| Formula | Space group | Functional | Result |
|---|---|---|---|
| barium strontium tin nitride BaSr$_2$SnN | P4/mmm | r²SCAN+rVV10 | quadrupole coupling size (Sr) 116 MHz; highest NQR line (Sr) 19.4 MHz; field gradient Vzz (Sn) -2.76 ×10²¹ V/m²; field gradient's asymmetry (Sn) 0.00; field gradient Vzz (N) 2.74 ×10²¹ V/m²; field gradient's asymmetry (N) 0.00 |
| Co-Ni-Pt compound CoNiPt | P2$_1$/m | DFT (r2SCAN) | quadrupole coupling size (Co) 9.44 MHz; field gradient Vzz (Ni) 0.65 ×10²¹ V/m² |
| Sc-Zr-Co compound Sc$_2$ZrCo | Pnma | DFT (r2SCAN) | quadrupole coupling size (Zr) 18.2 MHz; highest NQR line (Zr) 5.29 MHz; field gradient Vzz (Co) 7.84 ×10²¹ V/m²; field gradient's asymmetry (Co) 0.97; quadrupole coupling size (Co) 79.6 MHz; highest NQR line (Co) 15.4 MHz |
| Ba(OH)Cl·4H$_2$O | P-1 | r²SCAN+rVV10 | quadrupole coupling size (Cl) 1.59 MHz; highest NQR line (Cl) 0.820 MHz |
| C6H3Ag2ClO4S | P21/c | r²SCAN+rVV10 | quadrupole coupling size (Cl) 69.5 MHz; highest NQR line (Cl) 34.8 MHz |
| cesium copper neptunium selenide Cs$_2$Cu$_2$NpSe$_4$ | C2/m | r²SCAN+rVV10 | quadrupole coupling size (Cu) 8.73 MHz; highest NQR line (Cu) 4.54 MHz |
| NbVB | I4/mmm | DFT (r2SCAN) | quadrupole coupling size (V) 3.82 MHz; highest NQR line (V) 0.781 MHz; field gradient Vzz (B) -0.24 ×10²¹ V/m²; field gradient's asymmetry (B) 0.00; quadrupole coupling size (B) 0.235 MHz; highest NQR line (B) 0.117 MHz |
| potassium strontium cobalt bromide KSrCoBr$_5$ | C2/c | r²SCAN+U+rVV10 | quadrupole coupling size (Sr) 40.9 MHz; highest NQR line (Sr) 6.78 MHz; field gradient Vzz (Co) 1.17 ×10²¹ V/m²; field gradient's asymmetry (Co) 0.99; quadrupole coupling size (Co) 11.9 MHz; highest NQR line (Co) 2.28 MHz |
| YCu$_2$As$_2$O$_4$Te$_2$ | C2/m | DFT (r2SCAN) | quadrupole coupling size (O) 5.02 MHz; highest NQR line (O) 1.44 MHz; field gradient Vzz (Te) 7.74 ×10²¹ V/m²; field gradient's asymmetry (Te) 0.88 |
| nickel palladium plutonium oxide NiPdPuO$_6$ | P-31c | r²SCAN+U | quadrupole coupling size (O) 6.49 MHz; highest NQR line (O) 1.72 MHz |
| InS (indium monosulfide) | P6$_3$/mmc | r²SCAN+rVV10 | quadrupole coupling size (S) 7.46 MHz; highest NQR line (S) 3.73 MHz |
| Y-Co-Ru-Ga compound Y$_2$CoRuGa | Imm2 | DFT (r2SCAN) | quadrupole coupling size (Ga) 38.0 MHz; highest NQR line (Ga) 20.1 MHz |